Formula & Space group & Theory & Result \\
\hline
GaCoY$_2$C & P4/mmm & r2SCAN & energy above hull 60 meV/atom; cohesive energy 5.15 eV/atom; states at Fermi level 0.51 per eV per atom; unenhanced Sommerfeld coefficient 6.05 mJ/(mol K²); density 5.77 g/cm³ \\
NiCe$_2$CsS$_5$ & Immm & r2SCAN & energy above hull 41 meV/atom; cohesive energy 4.85 eV/atom; states at Fermi level 0.85 per eV per atom; unenhanced Sommerfeld coefficient 18.00 mJ/(mol K²); density 4.80 g/cm³ \\
PaCe$_2$K$_3$Te$_6$ & C2/m & r2SCAN+rVV10 & energy above hull 13 meV/atom; cohesive energy 4.26 eV/atom; states at Fermi level 0.64 per eV per atom; unenhanced Sommerfeld coefficient 18.0 mJ/(mol K²); density 5.16 g/cm³; formation energy with spin-orbit coupling -1.475 eV/atom \\
AuCu$_2$ & Cmcm & r2SCAN & energy above hull 5 meV/atom; cohesive energy 3.78 eV/atom; states at Fermi level 0.29 per eV per atom; unenhanced Sommerfeld coefficient 2.04 mJ/(mol K²); density 13.22 g/cm³; formation energy with spin-orbit coupling -0.053 eV/atom \\
AgMg$_3$Ba$_2$Ge$_4$ & P-4m2 & r2SCAN & energy above hull 88 meV/atom; cohesive energy 3.19 eV/atom; states at Fermi level 0.38 per eV per atom; unenhanced Sommerfeld coefficient 8.9 mJ/(mol K²); density 5.09 g/cm³ \\
Al$_3$Ir$_2$Ca$_2$ & C2/m & r2SCAN & energy above hull 4 meV/atom; cohesive energy 4.94 eV/atom; states at Fermi level 0.46 per eV per atom; unenhanced Sommerfeld coefficient 7.56 mJ/(mol K²); density 6.50 g/cm³; formation energy with spin-orbit coupling -0.758 eV/atom \\
Pt2Cu3Zn & P21/m & r2SCAN & energy above hull 47 meV/atom; cohesive energy 4.36 eV/atom; states at Fermi level 0.32 per eV per atom; unenhanced Sommerfeld coefficient 4.56 mJ/(mol K²); density 13.63 g/cm³; formation energy with spin-orbit coupling -0.253 eV/atom \\
RhNi$_4$La$_2$Sb$_3$ & P-4m2 & r2SCAN & energy above hull 80 meV/atom; cohesive energy 4.60 eV/atom; states at Fermi level 0.93 per eV per atom; unenhanced Sommerfeld coefficient 22.0 mJ/(mol K²); density 8.47 g/cm³; formation energy with spin-orbit coupling -0.647 eV/atom \\
Ga$_6$Co$_6$Zr & Immm & r2SCAN & energy above hull 0.0 meV/atom; cohesive energy 4.22 eV/atom; states at Fermi level 0.25 per eV per atom; unenhanced Sommerfeld coefficient 7.7 mJ/(mol K²); density 8.26 g/cm³ \\
Be$_3$Os$_2$Fe & P6$_3$/mmc & r2SCAN & energy above hull 119 meV/atom; cohesive energy 5.53 eV/atom; states at Fermi level 0.67 per eV per atom; unenhanced Sommerfeld coefficient 9.42 mJ/(mol K²); density 12.65 g/cm³; formation energy with spin-orbit coupling -0.153 eV/atom \\
TaTi$_3$N & C2/m & r2SCAN & energy above hull 82 meV/atom; cohesive energy 6.15 eV/atom; states at Fermi level 0.62 per eV per atom; unenhanced Sommerfeld coefficient 7.35 mJ/(mol K²); density 7.66 g/cm³; formation energy with spin-orbit coupling -0.798 eV/atom \\
Zr8N5 & P-4m2 & r2SCAN & energy above hull 31 meV/atom; cohesive energy 6.87 eV/atom; states at Fermi level 0.44 per eV per atom; unenhanced Sommerfeld coefficient 13.5 mJ/(mol K²); density 6.82 g/cm³ \\